Simulation summary

Na5H7Se4O18 in P-1, #2, n-type carriers
functional: r2SCAN+SOC
Seebeck coefficient at 300 K (doping 1e+18 per cm³): -427 μV/K
Seebeck coefficient at 300 K (doping 1e+19 per cm³): -235 μV/K
Seebeck coefficient at 300 K (doping 1e+20 per cm³): -81 μV/K

ZrAuB in Cmcm, #63
functional: r2SCAN meta-GGA
permittivity at 633 nm (ε1): 3.1
permittivity at 633 nm (ε2): 19